Computed values

Na2CO3 in C2/m by DFT (PBE) → volume of the conventional unit cell 287.3 Å³, number of formula units Z 4
barium nickel fluoride in Cmc2₁, no. 36 by r2SCAN+D3 → volume of the conventional unit cell (Z = 4) 343.0 Å³, volume per atom 14.29 Å³
Sn₃SSeTe in I4mm, no. 107 by RPBE → volume of the conventional unit cell (Z = 2) 370.3 Å³
GeTeSe₄ in Cmmm, no. 65 by DFT (PBEsol) → volume of the conventional unit cell 316.1 Å³, number of formula units Z 2, volume per atom 26.34 Å³
CaLa3Sb2 in I4mm by DFT (PBEsol) → volume of the conventional unit cell (12 atoms) 372.1 Å³, volume per atom 31.01 Å³
Ti₃Ta₇ in P2/m, no. 10 by DFT (PBEsol) → volume of the conventional unit cell (10 atoms) 173.8 Å³
TaMo₄ in I4/m, no. 87 by EAM (force field) → volume of the conventional unit cell 160.1 Å³, number of atoms in the cell 10
Hf₃TiO₈ in P4̄3m, no. 215 by MACE-MPA-0 (machine-learned potential) → volume of the conventional unit cell 130.6 Å³, number of formula units Z 1
MoV₃C₄ in Pmm2, no. 25 by vdW-DF-C09 → volume of the conventional unit cell (Z = 1) 92.92 Å³
La₂Ag₃Al in Fmmm, no. 69 by r2SCAN meta-GGA → volume of the conventional unit cell (48 atoms) 1177 Å³
silver dichloride in P2₁/c, no. 14 by r2SCAN+rVV10 → volume of the conventional unit cell (6 atoms) 139.6 Å³
CsCl-type cesium auride by PBE+SOC → volume of the conventional unit cell (Z = 1) 83.10 Å³, volume per atom 41.55 Å³
Cs₂Yb₂BiAs in P4mm, no. 99 by r2SCAN+rVV10 → volume of the conventional unit cell (Z = 1) 236.3 Å³, volume per atom 39.38 Å³
LuB₂C₂ in Pbam, no. 55 by DFT (PBEsol) → volume of the conventional unit cell 194.6 Å³, number of atoms in the cell 20
CuNi₃Al₄ in Im3̄m, no. 229 by EAM (force field) → volume of the conventional unit cell (Z = 2) 214.8 Å³, volume per atom 13.42 Å³
lutetia in R3̄c, no. 167 by r2SCAN meta-GGA → volume of the conventional unit cell (hexagonal axes, Z = 6) 407.7 Å³